Computed values

HfCaO₃ (space group Cmcm) / MACE-MPA-0 (machine-learned potential) / unit cell volume 254.2 Å³ / number of atoms in the cell 20 / volume per atom 12.71 Å³
Zn₂Cd₂SeS₃ (space group C2) / PET-MAD-S 1.6 (machine-learned potential) / volume of the unit cell (16 atoms) 368.5 Å³
2H delafossite GaCuO₂ / WC / unit cell volume (8 atoms) 87.55 Å³
NbZnF₆ (space group P312) / DFT (LDA) / conventional cell volume (8 atoms) 95.00 Å³ / volume per atom 11.88 Å³
hcp Y / DFT (PBEsol) / volume of the conventional unit cell 62.35 Å³ / number of atoms in the cell 2
ZnCd₂S₃ (space group P3m1) / MACE-MPA-0 (machine-learned potential) / volume of the unit cell (Z = 1) 145.2 Å³ / volume per atom 24.20 Å³
B₃N₂P (space group Fmm2) / rev-vdW-DF2 / unit cell volume 274.7 Å³ / number of formula units Z 4 / volume per atom 11.45 Å³
Mg2Hf3N4 (space group R-3m) / DFT (r2SCAN) / unit cell volume (hexagonal axes) 340.7 Å³ / number of formula units Z 3
rock-salt SrSe (space group Fm-3m) / RPBE / unit cell volume (8 atoms) 260.0 Å³ / volume per atom 32.50 Å³
Sn₂Au₂Mg₂Sr (space group R-3m) / PET-MAD-S 1.6 (machine-learned potential) / conventional cell volume (hexagonal axes, 21 atoms) 500.3 Å³
Ru₆Rh (space group C2/m) / GFN1-xTB (tight binding) / unit-cell volume (14 atoms) 197.1 Å³
GaCu₄Lu (space group Cmmm) / DFT (PBEsol) / unit cell volume 172.3 Å³ / number of atoms in the cell 12
Sn₂CdSSe₂ (space group P3m1) / DFT (PBEsol) / unit-cell volume (Z = 1) 144.8 Å³
BiSnPbBaO₆ (space group F-43m) / DFT (PBEsol) / unit cell volume (Z = 4) 605.3 Å³
BiZn₂BaP (space group F222) / MACE-MPA-0 (machine-learned potential) (remark: doubtful) / cell volume 493.0 Å³ / number of formula units Z 4 / volume per atom 24.65 Å³
ZnCuRh₂Sc₄ (space group R-3m) / MACE-MPA-0 (machine-learned potential) / unit cell volume (hexagonal axes) 416.0 Å³ / number of formula units Z 3
AgInSn (space group P3m1) / DFT (r2SCAN) / volume of the conventional unit cell 70.48 Å³ / number of formula units Z 1
InNi₂Fe₂ (space group R-3m) / DFT (PBEsol) / unit cell volume (hexagonal axes, Z = 3) 188.6 Å³
In₃Al₃Fe₄Mn₂ (space group I4/mmm) / hybrid DFT (HSE06) (remark: doubtful: it relaxed to a cell whose proportions differ from the given one's by over 8%) / volume of the conventional unit cell 395.5 Å³ / number of atoms in the cell 24
CoHf2Se6 (space group P-3m1) / optB86b-vdW / conventional cell volume 405.7 Å³ / number of formula units Z 2
Pt6BiSb (space group I4mm) / DFT (PBE) / volume of the conventional unit cell (16 atoms) 284.5 Å³
Ga₂In₃Sb₅ (space group I-4m2) / MACE-MPA-0 (machine-learned potential) / volume of the conventional unit cell (20 atoms) 669.8 Å³
Zn₅CuO₆ (space group P3m1) / SevenNet-l3i5 (machine-learned potential) / unit-cell volume 147.7 Å³ / number of atoms in the cell 12 / volume per atom 12.31 Å³
Ga₂Ir₂Fe₂TiZr (space group P-4m2) / DFT (PBEsol) / cell volume 110.7 Å³ / number of formula units Z 1
PtSr₂O₄ (space group Cmmm) / DFT (r2SCAN) / unit-cell volume (Z = 2) 235.4 Å³
Ni₂B (space group I4/mcm) / OFR2 / volume of the unit cell 102.1 Å³ / number of formula units Z 4
Co₃O₄ (space group Fd-3m) / revPBE+D3 (remark: D3 may have made this false) / volume of the conventional unit cell (56 atoms) 524.7 Å³
VMnO₃ (space group R-3) / r2SCAN+rVV10 / unit-cell volume (hexagonal axes, Z = 6) 308.1 Å³
PdAgAu₂ (space group P-6m2) / MACE-MPA-0 (machine-learned potential) / unit cell volume 69.39 Å³ / number of atoms in the cell 4
NiO (space group I4/m) / r2SCAN+rVV10 / unit cell volume 164.5 Å³ / number of formula units Z 8
NiCu2Hg (space group P4/mmm) / MACE-MPA-0 (machine-learned potential) / unit cell volume 55.70 Å³ / number of atoms in the cell 4 / volume per atom 13.93 Å³
Ti3W3Ge2Si (space group P-62m) / DFT (r2SCAN) / unit cell volume 138.6 Å³ / number of formula units Z 1